According to r2SCAN meta-GGA, Cr5NiRh6 [Immm, No. 71] has a cohesive energy of 4.69 eV atom⁻¹, a DOS at EF of 0.78 per eV per atom, a bare electronic specific heat coefficient γ of 22.1 mJ/(mol K²) and a crystal density of 9.74 g/cm^3.

At the r2SCAN+U level, SrCa7Mn6Ti2O20 [P1] shows an energy above hull (E_hull) of 99 meV per atom, a DOS at EF of 0.04 per eV per atom, a bare electronic specific heat coefficient γ of 3.6 mJ/(mol K²) and a crystal density of 3.96 g/cm^3.

At the r2SCAN meta-GGA level, BaGeOF4 [Pbcm] shows a 50 K vibrational entropy of 15.4 J/(mol K), a 100 K vibrational entropy of 48.3 J/(mol K), a 200 K vibrational entropy of 112.7 J/(mol K), a 298 K vibrational entropy of 164.5 J/(mol K), a 600 K vibrational entropy of 273.0 J/(mol K) and a 1000 K vibrational entropy of 358.4 J/(mol K).

According to PET-OMAD-S (machine-learned potential), AlMo6Pt [Pm-3, No. 200] has a lowest zone-center optical phonon frequency (negative if imaginary) of 112.2 cm-1, a mean linear thermal expansivity at 300 K of 6.027 ppm/°C, a Grüneisen parameter at 300 K of 1.778, a molar heat capacity at constant pressure and 300 K of 184.72 J/(mol K) and a S at 298.15 K of 225.28 J/(mol K).

According to r2SCAN meta-GGA, CaGaPd2Si [P4/nmm, No. 129] has an energy above hull (E_hull) of 4 meV per atom, a cohesive energy of 4.35 eV atom⁻¹, a DOS at EF of 0.53 per eV per atom, a bare electronic specific heat coefficient γ of 6.25 mJ/(mol K²) and a crystal density of 6.45 g/cm^3.

According to r2SCAN meta-GGA, Ti2N2S [P63/mmc] has an energy above hull (E_hull) of 34 meV per atom, a cohesive energy of 5.99 eV atom⁻¹, a DOS at EF of 0.02 per eV per atom, a bare electronic specific heat coefficient γ of 0.25 mJ/(mol K²) and a crystal density of 4.30 g/cm^3.

According to r2SCAN+U, MgMn3O7 [R-3, No. 148] has a heat capacity at constant volume (50 K) of 13 J/(mol K), a heat capacity at constant volume (100 K) of 48 J/(mol K), a heat capacity at constant volume (200 K) of 133 J/(mol K), a heat capacity at constant volume (298 K) of 189 J/(mol K), a heat capacity at constant volume (600 K) of 248 J/(mol K) and a heat capacity at constant volume (1000 K) of 264 J/(mol K).

At the r2SCAN meta-GGA level, Ga4Ir2RhSr [R-3m, No. 166] shows an energy above hull (E_hull) of 62 meV per atom, a cohesive energy of 4.71 eV atom⁻¹, a DOS at EF of 0.42 per eV per atom, a bare electronic specific heat coefficient γ of 8.00 mJ/(mol K²), a crystal density of 10 g/cm^3 and a formation energy with SOC of -0.593 eV atom⁻¹.

At the r2SCAN meta-GGA level, Nb3Rh [Pm-3n, No. 223] shows a mean linear thermal expansivity at 300 K of 5.633 ppm/°C, a Grüneisen parameter at 300 K of 1.540, a molar heat capacity at constant pressure and 300 K of 97.28 J/(mol K) and a S at 298.15 K of 132.32 J/(mol K).

According to r2SCAN meta-GGA, Ti3FeNi2 [Cmmm] has an energy above hull (E_hull) of 45 meV per atom, a cohesive energy of 4.97 eV atom⁻¹, a DOS at EF of 0.96 per eV per atom, a bare electronic specific heat coefficient γ of 13.62 mJ/(mol K²) and a crystal density of 6.56 g/cm^3.

According to PBEsol+DMFT, V3IrNi3Si5 [R3m] has a Sommerfeld coefficient of 31.46 mJ/(mol K²).

According to r2SCAN meta-GGA, MnNb2Ti4 [C2/m, No. 12] has an energy above hull (E_hull) of 68 meV per atom, a cohesive energy of 4.94 eV atom⁻¹, a DOS at EF of 1.11 per eV per atom, a bare electronic specific heat coefficient γ of 18.27 mJ/(mol K²) and a crystal density of 6.27 g/cm^3.

According to r2SCAN+rVV10, AgSbSr [P-62m, No. 189] has an energy above hull (E_hull) of 57 meV per atom, a cohesive energy of 3.45 eV atom⁻¹, a DOS at EF of 0.003 per eV per atom, a bare electronic specific heat coefficient γ of 0.024 mJ/(mol K²), a crystal density of 6.53 g/cm^3 and a formation energy with SOC of -0.812 eV atom⁻¹.

At the r2SCAN meta-GGA level, Ba6MgCu2 [Immm] shows an energy above hull (E_hull) of 52 meV per atom, a cohesive energy of 2.40 eV atom⁻¹, a DOS at EF of 0.69 per eV per atom, a bare electronic specific heat coefficient γ of 14.76 mJ/(mol K²) and a crystal density of 4.11 g/cm^3.

According to r2SCAN meta-GGA, Ni6RhZn [Fmmm, No. 69] has an energy above hull (E_hull) of 56 meV per atom, a cohesive energy of 4.41 eV atom⁻¹, a DOS at EF of 0.83 per eV per atom, a bare electronic specific heat coefficient γ of 15.68 mJ/(mol K²) and a crystal density of 9.57 g/cm^3.

At the r2SCAN meta-GGA level, Zn3Zr2 [P4/mbm, No. 127] shows an energy above hull (E_hull) of 29 meV per atom, a cohesive energy of 3.48 eV atom⁻¹, a DOS at EF of 0.28 per eV per atom, a bare electronic specific heat coefficient γ of 3.30 mJ/(mol K²) and a crystal density of 7.07 g/cm^3.

According to r2SCAN+U+rVV10, C2H6NiO6 (nickel(II) formate dihydrate) [P21/c, No. 14] has a 50 K vibrational entropy of 15 J/(mol K), a 100 K vibrational entropy of 52 J/(mol K), a 200 K vibrational entropy of 134 J/(mol K), a 298 K vibrational entropy of 198 J/(mol K), a 600 K vibrational entropy of 352 J/(mol K) and a 1000 K vibrational entropy of 495 J/(mol K).

At the PBEsol+DMFT level, BCa2Rh6 [Fm-3m, No. 225] shows a Sommerfeld coefficient of 17.883 mJ/(mol K²).

According to r2SCAN+rVV10, germanium-sulfur glass (29 at.% Ge and 71 at.% S) (remark: a learned potential made the glass) has a phonon contribution to the entropy at 300 K of 3.68 k_B per atom and a zero-point vibrational energy (ZPVE) of 43.4 meV per atom.

At the ab initio molecular dynamics (r2SCAN, at a learned potential's melting point) level, Ga12RuY4 [Im-3m, No. 229] shows a melting enthalpy ΔHm from first-principles molecular dynamics of 343 kJ/mol, a solid-to-liquid volumetric change at the melting point of 8.3 %, a volume of the solid at the calculated melting point from ab initio molecular dynamics of 19.85 Å³ per atom, a mass density of the liquid phase from first-principles molecular dynamics at the computed melting point of 5.88 g/cm^3, a liquid-phase diffusion constant ⟨D⟩ averaged over all atoms at the computed melting point, from DFT-MD of 1.1 10⁻⁵ cm²/s and a N(EF) of the liquid at the calculated Tm (AIMD) of 0.48 per eV and atom.

According to r2SCAN, harmonic, LaTiSbO6 [P312] has a band-edge frequency ratio f_upper/f_lower of the first phononic bandgap calculated with r2SCAN (1 if no gap exists) of 1.03, a zero-point vibrational energy (ZPVE) from the r2SCAN meta-GGA of 67.4 meV per atom and a phonon entropy at 298 K calculated with r2SCAN of 177.3 J/(mol K).

According to PBEsol+DMFT, MnFe2Co [P-6m2] has a Sommerfeld coefficient of 21.944 mJ/(mol K²).

According to r2SCAN meta-GGA, PtRhV [Amm2, No. 38] has an energy above hull (E_hull) of 37 meV per atom, a cohesive energy of 5.77 eV atom⁻¹, a DOS at EF of 0.78 per eV per atom, a bare electronic specific heat coefficient γ of 5.49 mJ/(mol K²), a crystal density of 13.76 g/cm^3 and a formation energy with SOC of -0.502 eV atom⁻¹.

At the r2SCAN meta-GGA level, C3In2N6 [R-3c, No. 167] shows a 50 K vibrational entropy of 15 J/(mol K), a 100 K vibrational entropy of 53 J/(mol K), a 200 K vibrational entropy of 131 J/(mol K), a 298 K vibrational entropy of 196 J/(mol K), a 600 K vibrational entropy of 337 J/(mol K) and a 1000 K vibrational entropy of 459 J/(mol K).